Computed values

Crystal  Space group  System  Theory  Remark  Result
ordered Sc1.5Al1.5NO3  #12  neutral vacant Sc site (Va_Sc) (6-fold site), supercell of 28 atoms  hybrid DFT (HSE06)  -  average nearest-neighbor outward relaxation at the defect site 0.092 Å; largest host-atom relaxation distance 0.151 Å
Ba2MgTe3  Pnma  -  DFT (r2SCAN)  -  high-frequency dielectric constant ε_∞ (r2SCAN) 5.78
ScZr4  Imma  -  DFT (r2SCAN)  -  ε_2^inter(0.5 eV) 95; ε_2^inter(0.75 eV) 58; ε_2^inter(1 eV) 37; ε_2^inter(1.25 eV) 28; ε_2^inter(1.5 eV) 28; ε_2^inter(2 eV) 22
In3Sn  C2/m  -  DFT (r2SCAN)  -  ρλ product along the least favorable axis 8.62 ×10⁻¹⁶ Ω m²
La3RhGa3Si2  #189  -  DFT (r2SCAN)  -  ⟨ε_2^inter⟩ (800–2500 nm) 22
I4/mcm Fe2B(101)/I4/mcm BaTe2(112)  -  -  r2SCAN+rVV10  this method failed a lab check: work of separation  W_sep 1.44 J/m2
Sn2TiO4  #135  biaxially strained by +4.5% in the (001) plane  DFT (r2SCAN)  -  atomic volume 17 Å³/atom
La4CuZn3  #123  -  DFT (r2SCAN)  -  elastic tensor component C11 74.6 GPa; elastic tensor component C12 41.1 GPa; elastic tensor component C13 38.5 GPa; elastic tensor component C33 72.3 GPa; elastic tensor component C44 29.9 GPa; elastic tensor component C66 34.5 GPa
a-In0.88W0.12O1.68  -  -  DFT (r2SCAN)  a learned potential made the glass  ε_s 17.652
G-phase Ta6Fe16Si7  #225  -  DFT (r2SCAN)  -  fractional change in magnetic moment per fractional change in volume 1.64; bulk modulus (K) 191 GPa
Mg2Ag2Au3  C2/m  -  DFT (r2SCAN)  -  elastic tensor component C44 51.7 GPa; elastic tensor component C55 32.3 GPa; elastic tensor component C66 48.3 GPa; elastic tensor component C15 -13.5 GPa; elastic tensor component C25 -1.5 GPa; elastic tensor component C35 16.2 GPa
Fe3Ni4Si  #139  -  optB86b-vdW  -  D(E) averaged from about 0.2 eV below to about 0.2 eV above E_F 0.829 states/eV per atom; degree of spin polarisation around E_F -37.37 %; maximum local spin moment 2.454 μ_B
Y4Rh2InGe4  #12  -  DFT (r2SCAN)  -  ε_2^inter(0.5 eV) 43; ε_2^inter(0.75 eV) 23; ε_2^inter(1 eV) 20; ε_2^inter(1.25 eV) 26; ε_2^inter(1.5 eV) 24; ε_2^inter(2 eV) 19
CsCuHgF6  #74  -  DFT (r2SCAN)  -  V_zz at the Cs nucleus -2.60 ×10²¹ V/m²; Cs quadrupolar asymmetry parameter η_Q 1; unsigned quadrupole coupling constant (QCC) of Cs 0.216 MHz; highest NQR transition frequency for Cs 0.041 MHz; V_zz at the Cu nucleus 5.78 ×10²¹ V/m²; Cu quadrupolar asymmetry parameter η_Q 0.01
Sc2TiZn3  #65  -  HSE03  -  net magnetic moment μ 0.2 μB per atom
Rb2Pu3O8(TeO3)2  P-1  -  r2SCAN+U  -  computed minimum vertical gap between the valence and conduction bands 1.50 eV; computed E_g^SOC 1.39 eV
Li4Ta3NbO12  R3  Eu on Li's site, site 3a at 0 0 0  r2SCAN with HSE06 band edges  further charges may be stable  trap level E_t − E_v (2+/3+) 0.75 eV; trap depth E_c − E_t (2+/3+) 4.43 eV; trap level E_t − E_v (1+/2+) 3.34 eV; trap depth E_c − E_t (1+/2+) 1.85 eV
Pd2B  #140  -  MS-B86bl  -  ΔE_f -0.1 eV atom⁻¹
Y2TaPd9  #123  -  DFT (r2SCAN)  metallic, and in good metals electrons carry most of the heat  B/G ratio 2.08; longitudinal sound velocity 4.86 km s⁻¹; transverse sound velocity 2.63 km s⁻¹; v_m 2.94 km s⁻¹; Debye temperature θ_D 344 K; κ_ph,min 0.87 W/(m·K)
Mg2ZnS2Se  Cmc21  -  r2SCAN+D4  -  orientationally averaged effective hole mass (harmonic average) 0.665 m_e
Ti3Mg2  #166  (0001) in-plane biaxial strain of -2.4%, no out-of-plane cell relaxation  r2SCAN+D3(BJ)  -  D(E) averaged from about 0.2 eV below to about 0.2 eV above E_F 0.951 states/eV per atom; degree of spin polarisation around E_F -5.19 %; maximum local spin moment 0.974 μ_B; E_strained − E_unstrained 13.51 meV per atom; avg. in-plane stress (+ = tension) -5.236 GPa
single-layer InSe supported on Tl(10-10)  -  -  r2SCAN+rVV10 with HSE06 band edges  this method failed a lab check: a barrier's change between two contacts, against spectra  n-type Schottky barrier 0.085 eV; p-type Schottky barrier 2.327 eV
Cu2CdO4  I41/a  -  MACE-MPA-0+D3(BJ) (machine-learned potential)  -  ΔE_f -0.8 eV atom⁻¹
CaCu4In  F-43m  +1.5% uniaxial strain along [001], other dimensions held  PET-OMat-S (machine-learned potential)  -  lowest optical phonon frequency at Γ (imaginary shown as negative) 94.41 cm-1